Calculated properties

The (10-14) surface of AlSb(BO3)2 (R-3) was studied in r2SCAN+rVV10, where its valence band maximum below the vacuum level equals 6.51 eV.